compound & space group & method & remark & result \\
\hline
Li1 Rb1 Si2 & Fd$\bar{3}$m & r2SCAN meta-GGA & - & conventional cell volume 1839 Å³; number of formula units Z 16; volume per atom 28.73 Å³ \\
Nb2MnFe5B2 & P4/mbm & r2SCAN meta-GGA & - & unit cell volume (Z = 2) 221.2 Å³ \\
Al1 Bi3 O6 & R$\bar{3}$ & r²SCAN+D4 & - & cell volume V (hexagonal axes) 413.7 Å³; number of formula units Z 3 \\
Pb1 Si2 & P3m1 & DFT-LDA & - & unit cell volume (Z = 4) 295.3 Å³ \\
Na2BaZn & P4mm & GGA-PBEsol & - & unit cell volume 136.2 Å³; number of atoms in the cell 4 \\
In2 O6 Sr3 & I4/mmm & r2SCAN meta-GGA & - & unit cell volume (22 atoms) 345.8 Å³ \\
alpha-Cu3V2O8 & P-1 & r²SCAN+U & - & unit-cell volume (Z = 1) 155.5 Å³ \\
C6 Hf6 Mo1 N2 Ti1 & Imm2 & r2SCAN meta-GGA & - & unit cell volume (Z = 2) 373.6 Å³; volume per atom 11.68 Å³ \\
P1 Pt6 Sn2 & I4/mmm & r2SCAN meta-GGA & - & unit-cell volume 306.0 Å³; number of formula units Z 2; volume per atom 17.00 Å³ \\
O5 W1 Zn2 & C222$_1$ & r2SCAN meta-GGA & - & unit cell volume (32 atoms) 371.5 Å³; volume per atom 11.61 Å³ \\
sulfur & C2 & DFT-LDA & doubtful: it relaxed to a cell whose proportions differ from the given one's by over 8% & conventional cell volume 124.4 Å³; number of atoms in the cell 6 \\
SbH & Aem2 & HSE06+D3(BJ) & - & cell volume (8 atoms) 146.8 Å³ \\
La4AsPTe2 & Pmm2 & HSE03 & - & cell volume (8 atoms) 249.2 Å³ \\
CdCl2-type nickel iodide & - & MACE-MPA-0+D3(BJ) (machine-learned potential) & not the ground state & cell volume V (hexagonal axes) 253.4 Å³; number of formula units Z 3 \\
Cu2 Ga1 Rh1 & P4/mmm & OFR2 & - & unit cell volume (Z = 1) 50.04 Å³ \\
chalcopyrite magnesium silicon nitride & - & r2SCAN meta-GGA & - & volume of the conventional unit cell (Z = 4) 168.6 Å³ \\
Co4 Pt1 Ru1 Si6 & I$\bar{4}$2m & GGA-PBEsol & - & cell volume 315.0 Å³; number of formula units Z 2 \\
Ge3 Si1 Sn4 & P3m1 & r2SCAN meta-GGA & - & unit cell volume 226.5 Å³; number of formula units Z 1; volume per atom 28.32 Å³ \\
B2 O6 Sn1 Zr1 & R$\bar{3}$ & r2SCAN meta-GGA & - & unit-cell volume (hexagonal axes, 30 atoms) 364.5 Å³ \\
Rh1 V4 & C2/m & r²SCAN+rVV10 & - & cell volume V (Z = 2) 131.2 Å³ \\
ScCuSn & Pnma & GGA-PBEsol & - & unit cell volume 221.8 Å³; number of atoms in the cell 12 \\
Ge2 Mn13 & C2/m & r2SCAN meta-GGA & - & unit cell volume 441.6 Å³; number of atoms in the cell 30 \\
C1 Hf1 Ta1 & R3m & PET-OMAD-S (machine-learned potential) & - & cell volume (hexagonal axes) 133.2 Å³; number of formula units Z 3; volume per atom 14.80 Å³ \\
SmHg2Ga2 & I4/mmm & GGA-PBEsol & - & conventional cell volume 209.5 Å³; number of atoms in the cell 10 \\